Simulation summary

Q: What does DFT-PBEsol give for Y2RhSi2 (C2/m, no. 12)?
A: The cell volume is 382.4 Å³ and the number of atoms in the cell is 20.

Task: estimate the DFT-r2SCAN result for caesium lead iodide (R-3c, no. 167).
Answer: unit cell volume (hexagonal axes, 30 atoms) 1492 Å³

Q: What does DFT-r2SCAN give for TiMn2Pt (F-43m)?
A: The volume of the unit cell is 242.4 Å³, the number of formula units Z is 4 and the volume per atom is 15.15 Å³.

Task: estimate the DFT-r2SCAN result for Rb2SrZn2SeS3 (Cm, no. 8).
Answer: cell volume 492.2 Å³ and number of atoms in the cell 18

Q: What does DFT-PBEsol give for ThCr2Si2-type SrCo2Si2?
A: The unit cell volume is 159.1 Å³ and the number of atoms in the cell is 10.

Q: What does DFT-r2SCAN give for Ag3CrF6 (P21/c, no. 14)?
A: The unit cell volume is 274.8 Å³ and the number of atoms in the cell is 20.

Q: What does PET-MAD-S 1.6 (machine-learned potential) give for BaPbS2 (Pm, no. 6)?
A: The conventional cell volume is 123.8 Å³ and the number of formula units Z is 1.

Task: estimate the WC result for NaGaS2 (P-3m1, no. 164).
Answer: conventional cell volume (Z = 1) 74.87 Å³

Task: estimate the r2SCAN+U result for ferrous oxide (P21/m, no. 11).
Answer: cell volume V (Z = 2) 47.12 Å³

Q: What does DFT-PBEsol give for RbHgSbSe3 (P21/c, no. 14)?
A: The unit cell volume (Z = 4) is 732.1 Å³.

Task: estimate the SevenNet-0 (machine-learned potential) result for rock-salt ScN (Fm-3m).
Answer: volume of the unit cell 91.88 Å³ and number of atoms in the cell 8

Q: What does SOGGA give for PbCd5S6 (R3, no. 146)?
A: The unit cell volume (hexagonal axes, Z = 3) is 928.2 Å³.

Task: estimate the MACE-MPA-0 (machine-learned potential) result for HfZrGeTiO8 (P2, no. 3).
Answer: volume of the unit cell 154.9 Å³, number of formula units Z 1 and volume per atom 12.91 Å³

Q: What does PET-OMAD-S (machine-learned potential) give for K2PtTeSe (C2/m)?
A: The unit cell volume is 584.2 Å³ and the number of formula units Z is 4.

Task: estimate the DFT-r2SCAN result for Ni7Ir3Si4 (C2/m, no. 12).
Answer: unit cell volume 324.2 Å³ and number of atoms in the cell 28

Q: What does DFT-r2SCAN give for YNi3Al2 (P6/mmm, no. 191)?
A: The volume of the conventional unit cell is 87.90 Å³ and the number of formula units Z is 1.